r²SCAN predicts that Mo3W (P2/m) has a mean phonon frequency (W) of 150 cm-1 and a mean phonon frequency (Mo) of 201 cm-1. r²SCAN+U gives Sc2Ni2O7 (Fd-3m) a mean phonon frequency (Ni) of 368 cm-1, a mean phonon frequency (Sc) of 240 cm-1 and a mean phonon frequency (O) of 493 cm-1. r²SCAN+rVV10 predicts that alpha-BiBr has a mean phonon frequency (Bi) of 78 cm-1 and a mean phonon frequency (Br) of 92 cm-1. r²SCAN+rVV10 predicts that GeSi2Se6 (C2/c) has a mean phonon frequency (Ge) of 195 cm-1, a mean phonon frequency (Si) of 358 cm-1 and a mean phonon frequency (Se) of 140 cm-1. r²SCAN predicts that Nd3Si2S8I (C2/c) has a mean phonon frequency (Nd) of 99 cm-1, a mean phonon frequency (Si) of 404 cm-1, a mean phonon frequency (S) of 250 cm-1 and a mean phonon frequency (I) of 72 cm-1. r²SCAN+U gives La2NiAlO6 (C2/m) a mean phonon frequency (La) of 133 cm-1, a mean phonon frequency (Ni) of 307 cm-1, a mean phonon frequency (Al) of 398 cm-1 and a mean phonon frequency (O) of 401 cm-1. r²SCAN predicts that PuB2H8 (R-3m) has a mean phonon frequency (Pu) of 58 cm-1, a mean phonon frequency (B) of 576 cm-1 and a mean phonon frequency (H) of 1293 cm-1. r²SCAN+U predicts that Co3O2F4 (P2_1/c) has a mean phonon frequency (Co) of 245 cm-1, a mean phonon frequency (O) of 453 cm-1 and a mean phonon frequency (F) of 296 cm-1. r²SCAN gives CrBeEr3S7 (P6_3) a mean phonon frequency (Er) of 99 cm-1, a mean phonon frequency (Be) of 484 cm-1, a mean phonon frequency (Cr) of 233 cm-1 and a mean phonon frequency (S) of 252 cm-1. r²SCAN gives Li2O2 (C2/m) a mean phonon frequency (Li) of 435 cm-1 and a mean phonon frequency (O) of 392 cm-1. r²SCAN+rVV10 predicts that Ba5Sb2O2 (P4/mmm) has a mean phonon frequency (Ba) of 80 cm-1, a mean phonon frequency (Sb) of 83 cm-1 and a mean phonon frequency (O) of 250 cm-1. r²SCAN+rVV10 predicts that MnC12N4H8Se2Cl2 (P-1) has a mean phonon frequency (Mn) of 148 cm-1, a mean phonon frequency (C) of 860 cm-1, a mean phonon frequency (N) of 636 cm-1, a mean phonon frequency (H) of 1653 cm-1, a mean phonon frequency (Se) of 185 cm-1 and a mean phonon frequency (Cl) of 158 cm-1. r²SCAN gives monoclinic WZnO4 a mean phonon frequency (Zn) of 165 cm-1, a mean phonon frequency (W) of 196 cm-1 and a mean phonon frequency (O) of 477 cm-1. r²SCAN gives SnLa2O5 (Pnma) a mean phonon frequency (La) of 132 cm-1, a mean phonon frequency (Sn) of 200 cm-1 and a mean phonon frequency (O) of 376 cm-1. r²SCAN+U+rVV10 predicts that IrFeBr6 (P-31c) has a mean phonon frequency (Fe) of 172 cm-1, a mean phonon frequency (Ir) of 145 cm-1 and a mean phonon frequency (Br) of 132 cm-1. r²SCAN predicts that rock-salt LiBr (Fm-3m) has a mean phonon frequency (Li) of 209 cm-1 and a mean phonon frequency (Br) of 90 cm-1.